* hexagonal CuLa<sub>3</sub>SiS<sub>7</sub> (P6<sub>3</sub>, no. 173): r2SCAN magnitude of C<sub>Q</sub>(Cu) 42.1 MHz, Cu NQR frequency ν<sub>NQR</sub> (highest line) 21.0 MHz, principal component of the electric field gradient at the silicon site -0.88 ×10²¹ V/m², η<sub>Q</sub>(Si) 0.00
* tetragonal CdK<sub>2</sub>CsBr<sub>5</sub> (I4/mcm, no. 140): r2SCAN+rVV10 magnitude of C<sub>Q</sub>(K) 2.05 MHz, K NQR frequency ν<sub>NQR</sub> (highest line) 1.02 MHz, principal component of the electric field gradient at the cadmium site -4.44 ×10²¹ V/m², η<sub>Q</sub>(Cd) 0.00
* Ti4ZnGaC2 (P-6m2): r2SCAN magnitude of C<sub>Q</sub>(Ga) 64.6 MHz, Ga NQR frequency ν<sub>NQR</sub> (highest line) 32.3 MHz, principal component of the electric field gradient at the carbon site 0.22 ×10²¹ V/m², η<sub>Q</sub>(C) 0.00
* orthorhombic AlPdYb (Pnma, no. 62): r2SCAN magnitude of C<sub>Q</sub>(Al) 4.35 MHz, Al NQR frequency ν<sub>NQR</sub> (highest line) 1.30 MHz
* tetragonal GaIr<sub>5</sub>Sc<sub>2</sub>Si<sub>2</sub> (P4/mbm, no. 127): r2SCAN magnitude of C<sub>Q</sub>(Ga) 2.87 MHz, Ga NQR frequency ν<sub>NQR</sub> (highest line) 1.44 MHz, principal component of the electric field gradient at the silicon site -1.76 ×10²¹ V/m²
* tetragonal HgRb<sub>2</sub>CsF<sub>5</sub> (I4/mcm, no. 140): r2SCAN magnitude of C<sub>Q</sub>(Rb) 17.8 MHz, Rb NQR frequency ν<sub>NQR</sub> (highest line) 8.93 MHz
* SrHfSi2O7 (P21/c, No. 14): r2SCAN magnitude of C<sub>Q</sub>(Hf) 473 MHz, Hf NQR frequency ν<sub>NQR</sub> (highest line) 101 MHz
* tetragonal Ga<sub>7</sub>ZnCa<sub>2</sub> (P-4m2, no. 115): r2SCAN magnitude of C<sub>Q</sub>(Zn) 12.1 MHz, Zn NQR frequency ν<sub>NQR</sub> (highest line) 3.63 MHz
* orthorhombic GaLa<sub>3</sub>CaSi<sub>3</sub> (Pmm2, no. 25): r2SCAN magnitude of C<sub>Q</sub>(Ga) 17.4 MHz, Ga NQR frequency ν<sub>NQR</sub> (highest line) 8.68 MHz
* monoclinic MnPbTlCl<sub>5</sub> (C2/c, no. 15): r2SCAN+U+rVV10 magnitude of C<sub>Q</sub>(Mn) 13.9 MHz, Mn NQR frequency ν<sub>NQR</sub> (highest line) 3.68 MHz
* EuGeRuO6 (P312): r2SCAN magnitude of C<sub>Q</sub>(Ru) 20.0 MHz, Ru NQR frequency ν<sub>NQR</sub> (highest line) 5.77 MHz, principal component of the electric field gradient at the oxygen site -5.79 ×10²¹ V/m², η<sub>Q</sub>(O) 0.88, magnitude of C<sub>Q</sub>(O) 3.58 MHz, O NQR frequency ν<sub>NQR</sub> (highest line) 0.967 MHz
* hexagonal ZnNi<sub>3</sub>Mg<sub>2</sub> (P6<sub>3</sub>/mmc, no. 194): r2SCAN magnitude of C<sub>Q</sub>(Ni) 18.3 MHz, Ni NQR frequency ν<sub>NQR</sub> (highest line) 9.20 MHz, principal component of the electric field gradient at the zinc site -7.32 ×10²¹ V/m², η<sub>Q</sub>(Zn) 0.00, magnitude of C<sub>Q</sub>(Zn) 21.6 MHz, Zn NQR frequency ν<sub>NQR</sub> (highest line) 6.48 MHz
* Ca2N2Br (C2/c): r2SCAN magnitude of C<sub>Q</sub>(N) 3.75 MHz, N NQR frequency ν<sub>NQR</sub> (highest line) 3.00 MHz, principal component of the electric field gradient at the bromine site 6.83 ×10²¹ V/m², η<sub>Q</sub>(Br) 0.38, magnitude of C<sub>Q</sub>(Br) 51.0 MHz, Br NQR frequency ν<sub>NQR</sub> (highest line) 26.1 MHz
* hexagonal In<sub>3</sub>Ti<sub>10</sub>Sb<sub>3</sub> (P-62m, no. 189): r2SCAN magnitude of C<sub>Q</sub>(Sb) 142 MHz, Sb NQR frequency ν<sub>NQR</sub> (highest line) 38.5 MHz
* cubic CrMg<sub>6</sub>O<sub>8</sub> (Fm-3m, no. 225): r2SCAN+U magnitude of C<sub>Q</sub>(Cr) 39.6 MHz, Cr NQR frequency ν<sub>NQR</sub> (highest line) 19.8 MHz
* orthorhombic ordered Rb<sub>0.5</sub>Li<sub>0.5</sub>PuS<sub>2</sub> (Cmcm, no. 63): r2SCAN magnitude of C<sub>Q</sub>(Li) 0.062 MHz, Li NQR frequency ν<sub>NQR</sub> (highest line) 0.031 MHz
* tetragonal AuMg<sub>2</sub>SrSi (I4mm, no. 107): r2SCAN magnitude of C<sub>Q</sub>(Mg) 1.43 MHz, Mg NQR frequency ν<sub>NQR</sub> (highest line) 0.381 MHz, principal component of the electric field gradient at the silicon site 2.06 ×10²¹ V/m², η<sub>Q</sub>(Si) 0.00
* ScVO4 (P21/c): r2SCAN magnitude of C<sub>Q</sub>(V) 10.2 MHz, V NQR frequency ν<sub>NQR</sub> (highest line) 2.07 MHz
* hexagonal Al<sub>3</sub>NiHf<sub>3</sub>Ge<sub>2</sub> (P-62m, no. 189): r2SCAN magnitude of C<sub>Q</sub>(Ni) 14.7 MHz, Ni NQR frequency ν<sub>NQR</sub> (highest line) 7.37 MHz, principal component of the electric field gradient at the aluminum site -1.64 ×10²¹ V/m², η<sub>Q</sub>(Al) 0.67, magnitude of C<sub>Q</sub>(Al) 5.82 MHz, Al NQR frequency ν<sub>NQR</sub> (highest line) 1.62 MHz
* tetragonal Al<sub>6</sub>VHf (P4/mmm, no. 123): r2SCAN magnitude of C<sub>Q</sub>(V) 6.04 MHz, V NQR frequency ν<sub>NQR</sub> (highest line) 1.29 MHz
* monoclinic Mg<sub>2</sub>K<sub>2</sub>O<sub>3</sub> (P2<sub>1</sub>/c, no. 14): r2SCAN magnitude of C<sub>Q</sub>(Mg) 7.59 MHz, Mg NQR frequency ν<sub>NQR</sub> (highest line) 2.25 MHz
* orthorhombic Rh<sub>4</sub>HfScSi<sub>2</sub> (Amm2, no. 38): r2SCAN magnitude of C<sub>Q</sub>(Hf) 889 MHz, Hf NQR frequency ν<sub>NQR</sub> (highest line) 173 MHz
* monoclinic UIn<sub>2</sub>RbBr<sub>8</sub> (P2/m, no. 10): r2SCAN+rVV10 magnitude of C<sub>Q</sub>(In) 93.0 MHz, In NQR frequency ν<sub>NQR</sub> (highest line) 15.2 MHz
* monoclinic K<sub>2</sub>GeCl<sub>4</sub>F<sub>2</sub> (C2/m, no. 12): r2SCAN magnitude of C<sub>Q</sub>(Ge) 23.6 MHz, Ge NQR frequency ν<sub>NQR</sub> (highest line) 3.93 MHz, principal component of the electric field gradient at the chlorine site 17.1 ×10²¹ V/m², η<sub>Q</sub>(Cl) 0.01, magnitude of C<sub>Q</sub>(Cl) 33.8 MHz, Cl NQR frequency ν<sub>NQR</sub> (highest line) 16.9 MHz